First-principles data

## B2 ScMg [Pm-3m]
PBEsol with the coupling to phonons results
linear specific heat coefficient: 8.54 mJ/(mol K²)

## Zr2H [Pn-3m]
PBEsol with the coupling to phonons results
linear specific heat coefficient: 10.01 mJ/(mol K²)

## Cu-Au compound CuAu5 [P4/mmm]
PBEsol with the coupling to phonons results
linear specific heat coefficient: 4.81 mJ/(mol K²)

## lutetium scandium lead telluride (Lu3ScPb2Te2) [R3m]
PBEsol with the coupling to phonons results
linear specific heat coefficient: 5.31 mJ/(mol K²)

## lanthanum ruthenium nitride (LaRuN2) [P4/mmm]
PBEsol with the coupling to phonons results
linear specific heat coefficient: 7.17 mJ/(mol K²)

## CaRh6Si3B [P-6m2]
PBEsol with the coupling to phonons results
linear specific heat coefficient: 14.09 mJ/(mol K²)

## YCoSi2 [Cmcm]
PBEsol with the coupling to phonons results
linear specific heat coefficient: 6.44 mJ/(mol K²)

## Ca-Ga compound CaGa2 [P63/mmc]
PBEsol with the coupling to phonons results
linear specific heat coefficient: 0.98 mJ/(mol K²)

## lithium hydride (Li4H) [R-3m]
PBEsol with the coupling to phonons results
linear specific heat coefficient: 6.26 mJ/(mol K²)

## radium iridium antimonide (RaIrSb) [P213]
PBEsol with the coupling to phonons results
linear specific heat coefficient: 2.02 mJ/(mol K²)

## rock-salt HgPo
PBEsol with the coupling to phonons results
linear specific heat coefficient: 6.06 mJ/(mol K²)

## Th-Re-Tc compound Th2Re3Tc [P63/mmc]
PBEsol with the coupling to phonons results
linear specific heat coefficient: 18.90 mJ/(mol K²)

## calcium copper hydride (CaCuH3) [Pm-3m]
PBEsol with the coupling to phonons results
linear specific heat coefficient: 0.57 mJ/(mol K²)

## Li-Lu-Tl compound LiLuTl2 [Fm-3m]
PBEsol with the coupling to phonons results
linear specific heat coefficient: 2.71 mJ/(mol K²)

## Ca-Pd-Cd compound CaPdCd2 [Cmcm]
PBEsol with the coupling to phonons results
linear specific heat coefficient: 6.51 mJ/(mol K²)

## AuCu3-type MgPd3
PBEsol with the coupling to phonons results
linear specific heat coefficient: 12.75 mJ/(mol K²)